Simulation summary

Within PBE+D3(BJ), a freestanding sheet of β-GaS (1L) is found to have a cleavage energy of 0.29 J m-2.
A sheet of PbBrI [R3m] (1 layer) was studied in rev-vdW-DF2, where its cleavage energy equals 0.18 J m-2.
A freestanding sheet of SnSSe [C2/m, monoclinic] (1L) was studied in MACE-MPA-0+D3(BJ) (machine-learned potential), where its cleavage energy equals 0.37 J m-2.
A freestanding sheet of Hf3ZrS4Se4 [P3m1, trigonal] (1L) was studied in PBE+D3(BJ), where its cleavage energy equals 0.43 J m-2.
Within LDA, a sheet of BiTeI [P3m1] (1 layer) is found to have a cleavage energy of 0.20 J m-2.
Within r²SCAN+D3(BJ), a freestanding sheet of TaMoSe4 (tantalum molybdenum selenide) [Cm, monoclinic] (2-layer slab) is found to have a cleavage energy of 0.50 J m-2.
Within PET-OMat-S+D3(BJ) (machine-learned potential), a sheet of TiSnPtSe6 [Cm] (1 layer) is found to have a cleavage energy of 0.47 J m-2.
Within PBE+D3(BJ), a sheet of Bi2Te3 [R-3m] (2 layers) is found to have a cleavage energy of 0.46 J m-2.
A freestanding sheet of InGaSSe [P6_3mc, hexagonal] (1L) was studied in r²SCAN+D3(BJ), where its cleavage energy equals 0.26 J m-2.
Within PBE+D3(BJ), a freestanding sheet of Bi2Sb2S3Te3 [Cm, monoclinic] (1L) is found to have a cleavage energy of 0.39 J m-2.
Within MACE-MPA-0+D3(BJ) (machine-learned potential), a freestanding sheet of W2MoS4Se2 [Cm, monoclinic] (2-layer slab) is found to have a cleavage energy of 0.52 J m-2.
A freestanding sheet of BN [P-6m2, hexagonal] (4-layer slab) was studied in LDA, where its cleavage energy equals 0.16 J m-2.
A freestanding sheet of HfTiN2Cl2 [P2_1/m, monoclinic] (2-layer slab) was studied in MACE-MPA-0+D3(BJ) (machine-learned potential), where its cleavage energy equals 0.30 J m-2.
A sheet of Nb2SeS3Br4 [Cm] (1 layer) was studied in r²SCAN+D3(BJ), where its cleavage energy equals 0.26 J m-2.
Within PET-OMAD-S+D3(BJ) (machine-learned potential), a freestanding sheet of WMoSe4 (tungsten molybdenum selenide) [Pmma, orthorhombic] (2-layer slab) is found to have a cleavage energy of 0.92 J m-2.
A sheet of In3Ga3Se2Te4 [Cm] (1 layer) was studied in PBE+D3(BJ), where its cleavage energy equals 0.30 J m-2.
A freestanding sheet of WMoS3Se [Cm, monoclinic] (2-layer slab) was studied in LDA, where its cleavage energy equals 0.22 J m-2.
Within rev-vdW-DF2, a sheet of alpha-SnO [P4/nmm] (2 layers) is found to have a cleavage energy of 0.42 J m-2.
A freestanding sheet of γ-GaSe [R3m, rhombohedral] (2-layer slab) was studied in PBE+D3(BJ), where its cleavage energy equals 0.31 J m-2.
A sheet of InBr [Cmcm] (3 layers) was studied in rev-vdW-DF2, where its cleavage energy equals 0.33 J m-2.
Within PET-OMat-S+D3(BJ) (machine-learned potential), a freestanding sheet of BiSbSe2Te [R3m, rhombohedral] (2-layer slab) is found to have a cleavage energy of 0.38 J m-2.
Within PET-MAD-S 1.6+D3(BJ) (machine-learned potential), a sheet of W2SSe3 [C2/m] (2 layers) is found to have a cleavage energy of 0.47 J m-2.
A freestanding sheet of NbSe2 (niobium selenide) [P6_3/mmc, hexagonal] (3-layer slab) was studied in PBE+D3(BJ), where its cleavage energy equals 0.66 J m-2.
A freestanding sheet of Mo2S3Se [Cm, monoclinic] (2-layer slab) was studied in PET-OMat-S+D3(BJ) (machine-learned potential), where its cleavage energy equals 0.54 J m-2.